Compound & Method & Remark & Result \\
\hline
amorphous Al80Hf20 oxynitride with 50% N & r2SCAN with HSE06's shift & a learned potential made the glass & calculated Tauc band gap 3.999 eV; RI at 633 nm 2.017 \\
amorphous Si57Ge29Ca14 oxide & r2SCAN with HSE06's shift & a learned potential made the glass & calculated Tauc band gap 5.488 eV; RI at 633 nm 1.579 \\
amorphous La66Si22Hf12 oxide & r2SCAN with HSE06's shift & a learned potential made the glass & calculated Tauc band gap 5.498 eV; RI at 633 nm 1.958 \\
amorphous Al62Hf38 oxynitride with 12% N & r2SCAN with HSE06's shift & a learned potential made the glass & calculated Tauc band gap 4.677 eV; RI at 633 nm 1.947 \\
germanium-arsenic-selenium-sulfur glass (30 at.% Ge, 13 at.% As, 26 at.% Se and 31 at.% S) & r2SCAN with HSE06's shift & a learned potential made the glass; this method failed a lab check: Tauc gap, between like materials & calculated Tauc band gap 1.517 eV \\
amorphous Hf82Ta18 oxide & r2SCAN with HSE06's shift & a learned potential made the glass & calculated Tauc band gap 5.009 eV; RI at 633 nm 2.105 \\